Simulation summary

r2SCAN+U+rVV10 predicts that W2NCl8 (P-1) has a bulk modulus B0 of 15 GPa.
PET-OMat-S (machine-learned potential) predicts that BaSnO3 (Pm-3m) (at 12 GPa) has a bulk modulus B0 of 189 GPa. Experiment gives BaSnO3 (cubic, Pm-3m) at ambient pressure a bulk modulus of 146 GPa (ceramic).